Crystal  Space group  Method  Result
orthorhombic MoLi₂Te₃  Amm2  DFT-r2SCAN  volume of the conventional unit cell (Z = 2) 306.4 Å³
icosahedral boron arsenide (B₆As)  -  r2SCAN+rVV10  volume of the conventional unit cell (hexagonal axes, Z = 6) 386.0 Å³
trigonal Cd₂AsCl  P3m1  PET-MAD-S 1.6 (machine-learned potential)  volume of the conventional unit cell 117.5 Å³; number of formula units Z 1
trigonal TiVHfN₃  P3m1  MACE-MPA-0 (machine-learned potential)  volume of the conventional unit cell 60.00 Å³; number of formula units Z 1
rhombohedral KAsF₆  R3̄  r2SCAN+rVV10  volume of the conventional unit cell (hexagonal axes) 316.3 Å³; number of formula units Z 3
trigonal Sc₂BiLaO₆  P3̄m1  DFT-r2SCAN  volume of the conventional unit cell 148.5 Å³; number of formula units Z 1
trigonal Zn₃Mg₃Se₅Te  P3m1  DFT-r2SCAN  volume of the conventional unit cell 305.1 Å³; number of atoms in the cell 12; volume per atom 25.42 Å³
cubic Ag₃Pt  Pm3̄m  DFT-HSE06  volume of the conventional unit cell 67.35 Å³; number of formula units Z 1
tetragonal Al₄RhCaSi₂  P4/mmm  DFT-r2SCAN  volume of the conventional unit cell (8 atoms) 142.2 Å³; volume per atom 17.78 Å³
tetragonal Al₂In₂PAs₃  P4̄m2  DFT-HSE06  volume of the conventional unit cell 199.2 Å³; number of formula units Z 1
tetragonal AlIn₂N₃  I4̄m2  DFT-r2SCAN  volume of the conventional unit cell 164.3 Å³; number of formula units Z 2; volume per atom 13.69 Å³
trigonal SrH₂SeS  P3m1  r2SCAN+D3(BJ)  volume of the conventional unit cell 114.6 Å³; number of atoms in the cell 5
KTlH2I4  I422  vdW-DF2  volume of the conventional unit cell 596.1 Å³; number of formula units Z 2; volume per atom 37.26 Å³
rhombohedral Mg₅Cd₃Se₄Te₄  R3m  DFT-r2SCAN  volume of the conventional unit cell (hexagonal axes) 1469 Å³; number of formula units Z 3; volume per atom 30.60 Å³
Mn2GaCrS4  P-3m1  DFT-r2SCAN  volume of the conventional unit cell (Z = 1) 159.6 Å³
orthorhombic Hf₂PbCaO₆  Imm2  DFT (LDA)  volume of the conventional unit cell 256.7 Å³; number of formula units Z 2
rhombohedral Ca₄As₂HI  R3̄m  MS-B86bl  volume of the conventional unit cell (hexagonal axes) 673.2 Å³; number of atoms in the cell 24
monoclinic NbYO₄  -  DFT (LDA)  volume of the conventional unit cell (Z = 4) 285.1 Å³
β-Mo₃Fe₂O₁₂  -  r2SCAN+U  volume of the conventional unit cell 1127 Å³; number of atoms in the cell 68
SrZn2GaSi  I4mm  DFT-HSE06  volume of the conventional unit cell (Z = 2) 198.9 Å³
trigonal TiO₂  P3̄m1  PBE+D3(BJ)  volume of the conventional unit cell 34.67 Å³; number of formula units Z 1
double perovskite WZnCa₂O₆  -  DFT-r2SCAN  volume of the conventional unit cell (20 atoms) 233.0 Å³; volume per atom 11.65 Å³
tetragonal Cs₂TeO₄  I4/mmm  DFT-PBEsol  volume of the conventional unit cell (14 atoms) 252.1 Å³
orthorhombic In₄B₄P₂Sb₃As₃  Fmm2  DFT-r2SCAN  volume of the conventional unit cell (64 atoms) 1393 Å³; volume per atom 21.77 Å³